Ag2GaGeSe4 [I-4] was studied in r²SCAN+rVV10, where its abs. cross section per particle volume (small sphere in water, 400–700 nm) equals 7.8 μm²/μm³ and its abs. cross section per particle volume (small sphere in water, 700–1350 nm) equals 3.6 μm²/μm³.